Cr3Ir13 intermetallic (Amm2, No. 38)
functional: PBEsol+DMFT
γ_el: 48.93 mJ/(mol K²)

La2Co intermetallic (P-1, No. 2)
functional: r²SCAN
convex hull distance ΔE_hull: 56 meV per atom
E_coh: 4.20 eV/atom
DOS(E_F): 0.65 per eV per atom
band-structure Sommerfeld coefficient γ_band: 4.59 mJ/(mol K²)
D_calc: 6.42 g cm⁻³

Hf4Ni2Ga5 intermetallic (P2/m, No. 10)
functional: r²SCAN
convex hull distance ΔE_hull: 108 meV per atom
E_coh: 4.96 eV/atom
DOS(E_F): 0.43 per eV per atom
band-structure Sommerfeld coefficient γ_band: 11.2 mJ/(mol K²)
D_calc: 10.61 g cm⁻³
ΔH_f (incl. SOC): -0.515 eV/atom

Fe2CuAl3 intermetallic (P4/mmm, No. 123), (110) facet, 4.1 Å film
functional: PBEsol+DMFT
γ_el: 100.86 mJ/(mol K²)